Calculated properties

La2CoGaO6 [R-3] was studied in r²SCAN+U shifted to the HSE06 gap, where its refractive index at long wavelengths equals 2.21, its electronic permittivity equals 4.89, its refractive index at 589 nm equals 2.28, its birefringence at long wavelengths equals 0.038, its birefringence at 589 nm equals 0.041 and its Abbe number equals 25.
Within r2SCAN, Sc3Mg2Cu2 intermetallic [Cmmm, no. 65] is found to have a resistivity times mean free path along worst axis of 23.9 ×10⁻¹⁶ Ω m² and a spin polarisation of current of -6 %.
Within HSE06+SOC, Ag3O [P-31m] is found to have a undoped Seebeck coefficient with scattering by density of states (300 K) of -127 μV/K, a undoped Seebeck coefficient with scattering by density of states (600 K) of -118 μV/K and a undoped Seebeck coefficient with scattering by density of states (900 K) of -111 μV/K.
the yttrium indium gallium selenide Y4In3GaSe2 [Pm, no. 6] (ε_[010] = +2.4%, uniaxial) was studied in r2SCAN, where its lattice constant a equals 7.488 Å, its lattice constant b equals 4.443 Å, its lattice constant c equals 7.980 Å, its density equals 6.089 g/cm³, its mean distance to the nearest neighbour equals 2.833 Å and its shortest distance from In to its first shell of neighbours equals 2.611 Å.
Within PBEsol+SOC, the potassium iridium sulfide KIrS2 [R3m, no. 160] (uniaxial [0001] strain of +3%, laterally clamped) is found to have a lowest optical phonon at the zone centre (negative if imaginary) of 92.99 cm⁻¹.
Ca2Ga3Al4Ge [P-4m2] was studied in r2SCAN, where its states at the Fermi level per eV per atom of its element (Ca 3d) equals 0.13, its states at the Fermi level per eV per atom of its element (Ga 4s) equals 0.046, its states at the Fermi level per eV per atom of its element (Ga 4p) equals 0.20, its states at the Fermi level per eV per atom of its element (Al 3p) equals 0.11, its states at the Fermi level per eV per atom of its element (Ge 4s) equals 0.079 and its states at the Fermi level per eV per atom of its element (Ge 4p) equals 0.18.
SiICl2 [C2/m, no. 12] was studied in r²SCAN+rVV10 shifted to the HSE06 gap, where its onset of direct absorption at 1 per μm equals 4.73 eV, its calculated onset above band gap equals 0.17 eV, its direct absorption at 589 nm equals 0.00 per μm and its efficiency of an ideal solar cell 0.5 μm thick by direct absorption equals 0.0 %.
the silver tin telluride Ag6SnTe4 [Fmm2, no. 42] was studied in r²SCAN+rVV10, where its electrons per atom (filled shells, Ag 4d) equals 9.9, its band centre from the Fermi level (filled shells, Ag 4d) equals -4.64 eV, its electrons per atom (filled shells, Sn 5s) equals 1.9, its band centre from the Fermi level (filled shells, Sn 5s) equals -6.35 eV, its electrons per atom (filled shells, Sn 5p) equals 2.0 and its electrons per atom (filled shells, Te 5s) equals 1.8.
A neutral Te vacancy (next to 3 Zr) in a sheet of Zr2VTe6 (27-atom cell) was studied in HISS (remark: doubtful), where its net spin moment of the cell equals 5.974 μB.
Within r2SCAN, CaZnOSe [P63mc, no. 186] is found to have an elastic constant (C11) of 126 GPa, an elastic constant (C12) of 53.3 GPa, an elastic constant (C13) of 42.7 GPa, an elastic constant (C33) of 97.3 GPa and an elastic constant (C44) of 30.8 GPa.
Within r2SCAN, the rubidium cobalt rhodium sulfide Rb2Co2RhS4 [Fmmm, no. 69] is found to have an electron mass (along b) of 0.48 m_e, an electron mass (along a) of 2.3 m_e and an electron mass (along c) of 17 m_e.
Within r²SCAN+rVV10 shifted to the HSE06 gap, the cesium thallium titanium selenide CsTlTiSe3 [C2/m, no. 12] is found to have a calculated onset above band gap of 0.17 eV, an onset of direct absorption at 10 per μm of 2.52 eV, a direct absorption at 589 nm of 0.00 per μm and an efficiency of an ideal solar cell 0.5 μm thick by direct absorption of 14.4 %.
the lanthanum beryllium zirconium oxide La2Be2ZrO7 [P-421m, no. 113] was studied in r2SCAN, where its shear modulus equals 43.5 GPa and its Young's modulus equals 118 GPa.
the potassium gadolinium copper sulfide KGd2CuS4 [Cmcm, no. 63] (600 K) was studied in r2SCAN, where its lattice thermal conductivity equals 1.4 W/(m K), its isotopically pure lattice thermal conductivity equals 1.4 W/(m K), its lattice thermal conductivity in 100 nm grains equals 1.1 W/(m K), its lattice thermal diffusivity equals 0.81 mm²/s, its isochoric heat capacity equals 1.75 MJ/(m³ K) and its heat capacity weighted anharmonic linewidth percent of frequency equals 5.1.
ErNiGa2 [Cmcm] was studied in r2SCAN, where its reflectance (450 nm) equals 48 %, its reflectance (550 nm) equals 53 %, its reflectance (633 nm) equals 60 % and its reflectance (650 nm) equals 60 %.
Within r²SCAN+rVV10, CuIn3As2Se2 [P-4m2] is found to have a states at the Fermi level of 0.004 per eV per atom.
Ta2W2Ti [I4mm] was studied in PBEsol (remark: without LO-TO splitting), where its top optical phonon equals 249 cm-1.
Within SevenNet-0 (machine-learned potential), the tantalum aluminum carbide TaAlC2 [P4/mmm, no. 123] is found to have a lowest optical phonon at the zone centre (negative if imaginary) of 171.1 cm⁻¹.
SrZnO2(001) (Pnma)/Bi2O3(010) (P21/c) was studied in r²SCAN+rVV10 with HSE06 band edges, where its valence offset (film less substrate) equals -0.43 eV.
Within r²SCAN+rVV10 shifted to the HSE06 gap, C16H10BrFO [P-1, no. 2] is found to have a refractive index at long wavelengths of 1.94, an electronic permittivity of 3.75, a refractive index at 589 nm of 2.08, a birefringence at long wavelengths of 0.659, a birefringence at 589 nm of 0.892 and an onset of direct absorption at 1 per μm of 3.03 eV.
Within r²SCAN+U, RbAc2CoO5 [P4/mbm] is found to have an electrons per atom (filled shells, Ac 5f) of 0.4, a band centre from the valence band top (filled shells, Ac 5f) of -1.67 eV, an electrons per atom (filled shells, O 2p) of 4.8 and a band centre from the valence band top (filled shells, O 2p) of -1.76 eV.
Within r²SCAN+rVV10, amorphous Se50Te45As5 (remark: a learned potential made the glass; this method failed its lab check; its conductivities tend to be low) is found to have a Allen-Feldman thermal conductivity at 300 K of 0.138 W/(m K) and a thermal diffusivity at 300 K of 0.113 mm²/s.
A disordered solid solution of ZnGexSi1−xP2 (x = 0.5) [I-42d, no. 122] was studied in HSE06, where its calculated band gap equals 1.96 eV.
Ca2NbWO6 [P21/c] (at 300 K) was studied in r²SCAN+U, where its cubic forces at classical thermal displacements percent of harmonic equals 16, its four phonon percent of heat carrying phonons scattering equals 9 and its tunnelling percent of conductivity equals 10.